Calculated properties

1. BaAl2S2Se2 (Cccm): DFT-r2SCAN volume of the conventional unit cell 773.2 Å³, number of atoms in the cell 28, volume per atom 27.61 Å³
2. CaAuF6 (P-1): DFT-r2SCAN volume of the conventional unit cell (Z = 1) 112.5 Å³
3. ordered In0.5Ga1.5O3 (P-1): r2SCAN+rVV10 volume of the conventional unit cell (20 atoms) 225.4 Å³
4. LiLa2FeO6 (R-3): r2SCAN+U volume of the conventional unit cell (hexagonal axes, 30 atoms) 338.4 Å³, volume per atom 11.28 Å³
5. PdAuCu4Al6 (I4/mmm): DFT-PBEsol volume of the conventional unit cell (Z = 2) 326.8 Å³, volume per atom 13.62 Å³
6. HfMoTe (P4/nmm): r2SCAN+rVV10 volume of the conventional unit cell 130.9 Å³, number of formula units Z 2
7. AlVO4 (P-1): r2SCAN+U volume of the conventional unit cell (Z = 6) 424.4 Å³
8. Sn6C5Ge (P3m1): r2SCAN+rVV10 volume of the conventional unit cell 211.7 Å³, number of atoms in the cell 12
9. Li2TeO3 (P21/c): r2SCAN+rVV10 volume of the conventional unit cell 295.7 Å³, number of formula units Z 4
10. Ag3Al (Pmmn): PET-OMat-S (machine-learned potential) volume of the conventional unit cell 136.5 Å³, number of atoms in the cell 8
11. Fe3Co2 (Fmmm): DFT-PBEsol volume of the conventional unit cell (Z = 4) 217.1 Å³
12. MgSb2 (C2/m): r2SCAN+rVV10 volume of the conventional unit cell (Z = 4) 322.9 Å³